compound	symmetry	case	functional	wire-grid extinction ratio at 248 nm [dB]	wire-grid transmittance at 248 nm [%]
Sr3NiIrO6	R-3c	-	Meep, on r2SCAN with the gap of HSE06	5.9	80
SrAg2SiSe4	I222	gap: G0W0, wavelength: 248, period: 100, width: 30, height: 150	Meep, on r2SCAN with the gap of G₀W₀@r2SCAN	42.5	37
PdAuSb2	P-3m1	-	Meep, on r2SCAN	22.8	44
ordered Cs2Mg0.75Zn2.25Te4	P2	-	Meep, on r2SCAN with the gap of HSE06	55.0	40
hexagonal FeInO3	P63/mmc	-	Meep, on r2SCAN+U with the gap of HSE06	17.4	56